DFT results

r²SCAN run on Ti2Si (I4/mcm) finished: V/N = 15 A^3/atom
r2SCAN+rVV10 shifted to the HSE06 gap run on Sm3CBr5 (P-1) finished: long-wavelength refractive index = 2.54, high-frequency dielectric constant = 6.47, refractive index at a wavelength of 589 nm = 2.77, double refraction at long wavelengths = 0.143, birefringence value (Δn) at λ = 589 nm = 1.752, direct-transition absorption onset at α = 1 × 10⁴ cm⁻¹ = 1.09 eV